| compound | space group | method | CBM effective mass [m_e] |
|---|---|---|---|
| Hg2MgZnSe4 | Ama2, no. 40 | DFT-r2SCAN | 0.06 |
| La2InRhO6 | P21/c, no. 14 | DFT-r2SCAN | 1.40 |
| Li4CoFeO6 | P1 | r²SCAN+U | 2.50 |
| MgMnP2O7 | P21/c, no. 14 | r²SCAN+U | 0.50 |
| PuPS4 | P-1, no. 2 | r²SCAN+rVV10 | 8.10 |
| NaLiRaSnS4 | I-4 | TASK | 0.91 |
| CsLiPu2F8 | P2/m, no. 10 | DFT-r2SCAN | 41.00 |
| PtHgF6 | R-3, no. 148 | r²SCAN+rVV10 | 2.18 |
| Ba2Hf3O8 | C2/m, no. 12 | DFT-r2SCAN | 0.87 |
| CoAsO4 | C2/m, no. 12 | rVV10+U | 1.06 |
| MoBr2Cl3 | P-1 | r²SCAN+U+rVV10 | 2.50 |
| C5H11N13O7 | P-1, no. 2 | r²SCAN+rVV10 | 14.00 |